Simulation summary

Within r2SCAN, TiPdZnIn (F-43m, cubic) is found to have a 450 nm reflectance of 39 %, a 550 nm reflectance of 41 %, a 633 nm reflectance of 44 % and a 650 nm reflectance of 46 %.
Within PET-OMat-S (machine-learned potential), NbWTa2Te8 (Pmm2) (remark: doubtful: it includes the strain energy of another functional's geometry) is found to have a heat of formation of -0.3 eV/atom.
Bismuth replacing calcium (12-fold site) in Ca2AsH (Cmcm, orthorhombic) (1 of 16 replaced) was studied in MS0 (remark: doubtful: it includes the strain energy of another functional's geometry), where its ΔE_sub equals 3.1 eV.
V6CrSn (Pm-3, cubic) was studied in r2SCAN + spin-orbit coupling, where its orbital magnetic moment of vanadium with spins along the a axis equals -0.005 μB and its orbital magnetic moment of chromium with spins along the a axis equals -0.021 μB.